{"formula": "C16H24Mn3N22O10", "sg": "P-1", "xc": "r2SCAN+rVV10", "energy above the hull (EAH) [meV per atom]": 265, "cohesive energy [eV per atom]": 4.62, "density ρ [g cm⁻³]": 1.93}
{"formula": "Au4Ga4Sn3", "sg": "Immm", "xc": "DFT-r2SCAN", "Im ε_inter at ħω = 0.5 eV": 132, "Im ε_inter at ħω = 0.75 eV": 81, "Im ε_inter at ħω = 1 eV": 70, "Im ε_inter at ħω = 1.25 eV": 60, "Im ε_inter at ħω = 1.5 eV": 51, "Im ε_inter at ħω = 2 eV": 26}
{"formula": "Cu2TiAl(111) surface", "sg": "Fm-3m", "xc": "DFT-r2SCAN", "surface energy per unit area [J m-2]": 2.08}
{"formula": "Cr4Ni", "sg": "Fmmm", "xc": "DFT-PBEsol", "calculated electronic band gap [eV]": 0.00}
{"formula": "tulameenite (FePt2Cu)", "xc": "DFT-r2SCAN", "principal EFG component V_zz at the Fe site [×10²¹ V/m²]": 1.12, "η of the EFG at Fe": 0.00, "principal EFG component V_zz at the Cu site [×10²¹ V/m²]": -0.50, "η of the EFG at Cu": 0.00, "magnitude of e²qQ/h at the Cu site [MHz]": 2.66, "highest nuclear quadrupole resonance frequency of copper [MHz]": 1.33}
{"formula": "BaZrS3", "sg": "Cc", "xc": "r2SCAN+rVV10", "hole effective mass along the b axis [m_e]": 0.46, "hole effective mass at 13 degrees from the crystallographic a direction [m_e]": 1.0, "effective hole mass along a direction tilted 13° from the normal to the a–b plane [m_e]": 3.9}
{"formula": "Cs2Zn(SO4)2·6H2O", "sg": "P2_1/c", "xc": "DFT-r2SCAN", "stiffness matrix element C46 [GPa]": -0.1}
{"formula": "Na2SiO2(OH)2·4H2O", "sg": "P-1", "xc": "r2SCAN+rVV10", "stiffness matrix element C11 [GPa]": 70.7, "stiffness matrix element C12 [GPa]": 33.4, "stiffness matrix element C13 [GPa]": 29.4, "stiffness matrix element C22 [GPa]": 58.3, "stiffness matrix element C23 [GPa]": 29.7, "stiffness matrix element C33 [GPa]": 51.5}
{"formula": "Ba2GeAs2", "sg": "P21/c", "case": "S substituting for As (site 2 of 2), 1 in 16", "xc": "DFT-r2SCAN", "a [Å]": 8.772, "b [Å]": 9.754, "cell length c [Å]": 7.718, "average distance from the dopant atom to the nearest neighboring atom [Å]": 2.392, "ΔV_atom/V_atom [%]": -0.466}
{"formula": "BaMoS4", "sg": "I4_1/a", "xc": "DFT-HSE06", "calculated lowest direct bandgap [eV]": 1.75}
{"formula": "MgFeIrO6", "sg": "P-31c", "case": "temperature: 300 K", "xc": "r2SCAN+U", "third-order anharmonic force in classically sampled thermal configurations as a percent of the harmonic force": 17, "four-phonon scattering as a percentage of all scattering of heat-carrying phonons": 4, "percentage contribution of tunneling to thermal conductivity": 5}
{"formula": "LaAg2BiO2S2", "sg": "P4mm", "xc": "DFT-r2SCAN", "energy above the hull (EAH) [meV per atom]": 48, "cohesive energy [eV per atom]": 4.40, "density ρ [g cm⁻³]": 7.45, "formation energy with SOC [eV per atom]": -1.402}
{"formula": "a-Ta–Hf–Ge–Si–O (18.7 at.% Ta, 5.1 at.% Hf, 3.3 at.% Ge, 3 at.% Si and 69.8 at.% O)", "xc": "r2SCAN with HSE06's shift", "remark": "a learned potential made the glass", "calculated Tauc band gap [eV]": 4.881, "n at 633 nm": 1.977}
{"formula": "HfZr5In6", "sg": "Immm", "xc": "DFT-r2SCAN", "occupation n_5d per Hf atom": 3.0, "normalized first moment of the occupied Hf 5d projected density of states about E_F [eV]": -1.73, "occupation n_4d per Zr atom": 3.1, "normalized first moment of the occupied Zr 4d projected density of states about E_F [eV]": -1.58, "occupation n_5s per In atom": 1.0, "normalized first moment of the occupied In 5s projected density of states about E_F [eV]": -6.20}
{"formula": "Ti3CrN4", "sg": "Pmmm", "case": "V_Ti⁰ (site 1 of 2), vs. pure elements, 32 atoms/cell", "xc": "PET-OMat-S (machine-learned potential)", "formation energy [eV]": 3.31}
{"formula": "Ag2Bi2NpS6", "sg": "C2/m", "xc": "r2SCAN+rVV10", "average electron effective mass [m_e]": 6.80}